Simulation summary

According to r2SCAN, KPO3 (space group Pbcm) has a density of 2.81 g/cm^3, a signed distance to the hull of all other phases (positive above) of 27 meV per atom and a cohesion energy of 4.98 eV per atom. As measured, KPO3 (phase not stated) has a density of 2.393 g/cm³.

According to r2SCAN, Re2MoTa (space group Fm-3m) has a density of 17.18 g/cm^3, a signed distance to the hull of all other phases (positive above) of 81 meV per atom, a cohesion energy of 7.35 eV per atom and a DOS at EF of 0.63 per eV per atom.